Computed values

rhombohedral Hg2Te5Zn3 (R3m, no. 160) by PET-MAD-S 1.6 (machine-learned potential) => C44 16.66 GPa, Hill-averaged Poisson ratio 0.313, longitudinal sound velocity v_l (polycrystalline) 3.219 km s⁻¹, polycrystalline transverse sound velocity 1.679 km s⁻¹, Debye temperature derived from elastic moduli 177.7 K
MgRh3Al2 (P-3m1) by DFT-r2SCAN => Rh 4d partial density of states at the Fermi level per eV per Rh atom 0.28, Al 3p partial density of states at the Fermi level per eV per Al atom 0.12
monoclinic Cl6In2MnTl2 (C2/m, no. 12) by r2SCAN+U+rVV10 shifted to the HSE06 gap => calculated absorption onset relative to the band gap 0.48 eV, E_onset (direct absorption, α = 10/μm) 3.65 eV, α at 589 nm (direct transitions only) 0.00 per μm, ideal solar cell efficiency η (thickness L = 0.5 μm, direct absorption) 4.0 %
Zn2PAt (I-42d) by r2SCAN+rVV10 => principal EFG component V_zz at the At site -19.7 ×10²¹ V/m², quadrupole asymmetry parameter for astatine 0.00
orthorhombic NiRuSi (Pnma, no. 62) by DFT-r2SCAN => formation energy from the elements -0.45 eV atom⁻¹
rhombohedral GeSSc2 (R-3m, no. 166) by DFT-HSE06 => density of states N(E) averaged over approximately E_F ± 0.2 eV 0.164 states/eV per atom, average v_F 6.424 10⁵ m/s
a-Ge48Te29Se23 by r2SCAN+rVV10 (remark: a learned potential made the glass) => harmonic phonon specific heat at 100 K 0.209 kJ/(kg K), harmonic phonon specific heat at 150 K 0.241 kJ/(kg K), harmonic phonon specific heat at 200 K 0.255 kJ/(kg K), harmonic phonon specific heat at 250 K 0.263 kJ/(kg K), harmonic phonon specific heat at room temperature 0.267 kJ/(kg K), harmonic phonon specific heat at 400 K 0.271 kJ/(kg K)
Y4BiTe3 (Cmmm) by r2SCAN+rVV10 => Y 4d partial density of states at the Fermi level per eV per Y atom 0.87, Bi 6s partial density of states at the Fermi level per eV per Bi atom 0.004, Bi 6p partial density of states at the Fermi level per eV per Bi atom 0.12, Te 5s partial density of states at the Fermi level per eV per Te atom 0.008, Te 5p partial density of states at the Fermi level per eV per Te atom 0.073
orthorhombic GePtTe (Pca2_1, no. 29), (100) surface plane, 12.5 Å slab by DFT-PBEsol => calculated electronic band gap 0.00 eV
trigonal Ba3NpO9U2 (P-3m1, no. 164) by r2SCAN+U => number of 5p electrons per barium atom in filled states 5.9, occupied Ba 5p band centre relative to the VBM -14.95 eV, number of 6d electrons per uranium atom in filled states 1.5, occupied U 6d band centre relative to the VBM -5.74 eV, number of 5f electrons per uranium atom in filled states 2.8, occupied U 5f band centre relative to the VBM -1.79 eV
tetragonal CuMnS4Zn2 (I-42m, no. 121) by DFT-r2SCAN => bare conduction-electron plasma energy E_p 2.32 eV, smallest eigenvalue of the unscreened plasma frequency tensor 1.80 eV, lowest plasmon frequency 1.42 eV, width of the transparent window on the high-energy side of the plasmon 1.43 eV, solar absorptance of an opaque sample 74 %, luminous transmittance of a 10 nm thick film 89 %
AuNpCl6 (P-1) by r2SCAN+rVV10 => minimum gold–chlorine bond distance d_min 2.29 Å, minimum neptunium–chlorine bond distance d_min 2.47 Å
tetragonal TbCmV2O8 (I-4m2, no. 119) by r2SCAN shifted to the HSE06 gap => real part of the refractive index at 589 nm with the electric field perpendicular to c 2.03, index of refraction for c-polarized light (589 nm) 2.19
monoclinic Nb5O15Sr4 (C2/m, no. 12) by r2SCAN+rVV10 => formation energy from the elements -3.18 eV atom⁻¹
amorphous Al2SiO5, Y on Al's site, mean over sites, Fermi level at the valence band's top, against hcp Y and fcc Al by DFT-r2SCAN (remark: the same calculation in HSE06 failed its lab check; a learned potential made the glass) => formation energy E^f[X^q] at q = +1 -1.33 eV, formation energy E^f[X^q] at q = 0 -1.49 eV, formation energy E^f[X^q] at q = -1 3.23 eV
orthorhombic Ge2In2Sr3 (Immm, no. 71) by DFT-r2SCAN => average net Bader charge per Sr atom 1.35 e, average net Bader charge per In atom -0.55 e, average net Bader charge per Ge atom -1.47 e